First-principles data

V on Zn's site in Zn2VN3 (Cmc21) was studied in r2SCAN with HSE06 band edges (remark: further charges may be stable), where its 0–0 transition energy for electron capture starting from charge state +3 equals 1.26 eV, its relaxation energy for electron capture in charge state +3 equals 0.29 eV, its mean energy of the phonons coupled to electron capture by a center of charge +3 equals 79 meV, its HR factor S, lower limit (e⁻ capture, charge state +3) equals 3.7, its classical barrier for electron capture by multiphonon emission at a center of charge +3 equals 0.80 eV and its PL peak position for radiative electron capture by the +3 charge state equals 0.97 eV.

Within r2SCAN+rVV10 with HSE06 band edges, Ni at the Cd position (Ni_{Cd}) in cadmium selenide (P6_3mc, No. 186) (2a (0, 0, 0)) is found to have a 0–0 transition energy for electron capture starting from charge state +1 of 1.37 eV, a relaxation energy for electron capture in charge state +1 of 0.24 eV, a mean energy of the phonons coupled to electron capture by a center of charge +1 of 20 meV, a HR factor S, lower limit (e⁻ capture, charge state +1) of 12.2, a classical barrier for electron capture by multiphonon emission at a center of charge +1 of 1.33 eV and a PL peak position for radiative electron capture by the +1 charge state of 1.13 eV.

Within r2SCAN with HSE06 band edges, Sn at the Bi position (Sn_{Bi}) in BiSb3O9 (P2_1/m, No. 11) is found to have a ZPL energy for hole capture by the -1 charge state of 2.27 eV, a reorganisation energy λ for hole capture by a centre of charge -1 of 0.76 eV, an average phonon energy for hole capture in charge state -1 of 58 meV, a HR factor S, lower limit (h⁺ capture, charge state -1) of 13.2, a classical NMP hole-capture barrier (initial charge state -1) of 0.74 eV and a photoluminescence peak energy for radiative recombination of a valence-band hole with the defect in charge state -1 of 1.50 eV.

Within r2SCAN with HSE06 band edges, O at the F position (O_{F}) in BaAgSF (P4/nmm, No. 129) (remark: further charges may be stable) is found to have a 0–0 transition energy for electron capture starting from charge state 0 of 2.25 eV.

Within HSE06, Mg at the Ga position (Mg_{Ga}) in ScGa3N4 (Cm, No. 8) (2a (0.24, 0, 0.9)) is found to have a 0–0 transition energy for electron capture starting from charge state 0 of 2.91 eV, a relaxation energy for electron capture in charge state 0 of 0.64 eV, a mean energy of the phonons coupled to electron capture by a center of charge 0 of 60 meV, a HR factor S, lower limit (e⁻ capture, charge state 0) of 10.6, a classical barrier for electron capture by multiphonon emission at a center of charge 0 of 2.03 eV and a PL peak position for radiative electron capture by the 0 charge state of 2.28 eV.

Within r2SCAN+rVV10 with HSE06 band edges, Si at the Ga position (Si_{Ga}) in GaTeCl (Pnnm, No. 58) is found to have a ZPL energy for hole capture by the 0 charge state of 2.02 eV, a reorganisation energy λ for hole capture by a centre of charge 0 of 0.69 eV, an average phonon energy for hole capture in charge state 0 of 17 meV, a HR factor S, lower limit (h⁺ capture, charge state 0) of 41.3, a classical NMP hole-capture barrier (initial charge state 0) of 0.65 eV and a photoluminescence peak energy for radiative recombination of a valence-band hole with the defect in charge state 0 of 1.34 eV.

Within DD-RSH-CAM, Ba at the Ga position (Ba_{Ga}) in wurtzite gallium(III) nitride (remark: further charges may be stable) is found to have a 0–0 transition energy for electron capture starting from charge state 0 of 1.86 eV, a relaxation energy for electron capture in charge state 0 of 0.69 eV, a mean energy of the phonons coupled to electron capture by a center of charge 0 of 53 meV, a HR factor S, lower limit (e⁻ capture, charge state 0) of 13.1, a classical barrier for electron capture by multiphonon emission at a center of charge 0 of 0.49 eV and a PL peak position for radiative electron capture by the 0 charge state of 1.17 eV.

Within r2SCAN with HSE06 band edges, O vacancy in H-type La2Si2O7 (P-1) (site 2i at 0.06 0.98 0.15) (remark: further charges may be stable) is found to have a 0–0 transition energy for electron capture starting from charge state +1 of 3.45 eV, a relaxation energy for electron capture in charge state +1 of 1.39 eV, a mean energy of the phonons coupled to electron capture by a center of charge +1 of 67 meV, a HR factor S, lower limit (e⁻ capture, charge state +1) of 20.9, a classical barrier for electron capture by multiphonon emission at a center of charge +1 of 0.76 eV and a PL peak position for radiative electron capture by the +1 charge state of 2.06 eV.